Calculated properties

compound & symmetry & method & result \\
\hline
Nb2FePd9 & P4/mmm & r2SCAN + SOC & orbital moment of Nb for c-axis magnetisation 0.000 μB \\
Co5PdSe8 & F-43m & r2SCAN + SOC & orbital moment μ$_L$ of Pd for spins parallel to the a axis 0.017 μB \\